{"compound": "La2MgRu3", "space_group": "No. 194", "method": "DFT-r2SCAN", "cell volume V (Z = 2) [Å³]": 239.5}